Simulation summary

Formula	Symmetry	System	expt.	Theory	Remark	Result
TiMnFePt	No. 47	-	-	DFT-r2SCAN	doubtful	density of states N(E) averaged over approximately EF ± 0.2 eV 0.552 states/eV per atom; mean magnitude of the group velocity on the Fermi surface 3.075 10⁵ m/s; spin polarisation near the Fermi level -75.33 %; maximum local spin moment 3.624 Bohr magnetons
amorphous Ta95W5 oxide	-	-	-	r²SCAN with HSE06's shift	a learned potential made the glass	theoretical E_Tauc 4.460 eV; RI at 633 nm 2.129
CaY2Ag2O5	No. 11	-	-	DFT-r2SCAN	-	formation energy from the elements -2.62 eV per atom
CaYCuS3	No. 62	-	-	DFT-r2SCAN	-	main component Vzz of the EFG tensor at Ca -0.97 ×10²¹ V/m²; Ca quadrupolar asymmetry parameter ηQ 0.46; Ca quadrupolar coupling constant CQ (absolute value) 0.955 MHz; maximum calcium nuclear quadrupole resonance (NQR) frequency 0.200 MHz; main component Vzz of the EFG tensor at Y 2.47 ×10²¹ V/m²; Y quadrupolar asymmetry parameter ηQ 0.34
MgPd8P2	No. 12	-	-	DFT-r2SCAN	-	average atomic basin volume of magnesium from Bader analysis 5.6 Å³; average atomic basin volume of palladium from Bader analysis 17.0 Å³; average atomic basin volume of phosphorus from Bader analysis 11.8 Å³
Y5Ag2Ga2	No. 64	-	-	DFT-r2SCAN	-	number of 4p electrons per gallium atom in filled states 2.6; Ga 4p-band center vs. EF (occupied states) -1.61 eV
wurtzite indium antimonide	-	Mg dopant on an In site	InSb (F-43m): defect level above the valence band = 0.0099 eV (for Mg, acceptor)	DFT-HSE06	-	acceptor ionization energy (0/1−) 0.03 eV; (0/1−) charge transition level below the CBM 0.34 eV
Mg5Zn2Al	P63/mmc	-	-	DFT-r2SCAN	-	imaginary part of the dielectric constant due to interband transitions at 3 eV 7.5; imaginary part of the dielectric constant due to interband transitions at 5 eV 1.4
SrGeP	No. 129	-	-	r²SCAN+rVV10	-	Ge quadrupolar coupling constant CQ (absolute value) 89.9 MHz; maximum germanium nuclear quadrupole resonance (NQR) frequency 15.0 MHz; main component Vzz of the EFG tensor at P 5.20 ×10²¹ V/m²; P quadrupolar asymmetry parameter ηQ 0.00
Sc4Ir8GaAl2Sn	No. 123	-	-	DFT-PBEsol	-	volume 15.2 Å³/atom
Ba8AgGa2	No. 12	-	-	DFT-r2SCAN	-	second-order elastic constant C46 0.1 GPa
S-terminated 211 MAX-structured Ti2SC (0001) covered by Au (111)	-	-	-	r²SCAN+rVV10	-	ideal work of separation (W_sep) 1.07 J m-2; adhesion work (no more than twice the surface energy of the metal) 1.07 J m-2; contact angle (CA) 97 degrees; interface distance d_int 2.57 Å
Fe5Si	No. 164	-	-	r²SCAN+rVV10	-	magnetization M 2.07 Bohr magnetons per atom
V2CN	No. 194	-	-	DFT-r2SCAN	-	volume 8.7 Å³/atom
NiFe2O4	P4122	-	-	r²SCAN+U	-	volume 10.4 Å³/atom
InSbS	No. 12	T = 300 K	-	r²SCAN+rVV10	-	median phonon group velocity (heat-carrying modes, minimum-κ direction) 0.78 km s⁻¹; τ_median of heat carriers along the axis of smallest κ 27 ps